DFT results

| crystal | space group | case | functional | remark | result |
|---|---|---|---|---|---|
| rhombohedral CAsO3 | R-3m | - | DFT-LDA | - | calculated minimum direct energy gap 1.224 eV |
| hexagonal Ca2HfIr3(10-10) surface | P63/mmc | d_slab = 9.8 Å | HSE06 hybrid DFT | doubtful | density of states within about 0.2 eV of the Fermi energy 0.501 states/eV per atom |